Calculated properties

Compound; Space group; Theory; Result
Ca3Pt2Ga; #227; r²SCAN; "cell volume V 2142 Å³; number of formula units Z 16; volume per atom 22.31 Å³"
Al4AsSb3; #38; r²SCAN; "cell volume V 444.9 Å³; number of formula units Z 2"
NaSc2S3; P63/mmc; r²SCAN; volume of the conventional unit cell (12 atoms) 232.3 Å³
SrPtAs2O5; #14; r²SCAN; "unit cell volume 570.2 Å³; number of formula units Z 4; volume per atom 15.84 Å³"
AuAg2In; #187; MACE-MPA-0 (machine-learned potential); "volume of the unit cell 78.24 Å³; number of atoms in the cell 4"
V2MoCu; #225; HSE; "unit cell volume (16 atoms) 214.6 Å³; volume per atom 13.41 Å³"
Ba2TeSeS2; #6; r²SCAN+D3(BJ); "unit-cell volume 191.1 Å³; number of atoms in the cell 6; volume per atom 31.84 Å³"
Cu5MnF8; #166; PBE+U; "volume of the conventional unit cell (hexagonal axes) 560.7 Å³; number of atoms in the cell 42"